Calculated properties

* La6BiAsO12 (R-3, rhombohedral): vdW-DF-cx (remark: doubtful: it includes the strain energy of another functional's geometry) energy of mixing from La3BiO6 and La3AsO6 in the R-3 structure -17.63 meV/atom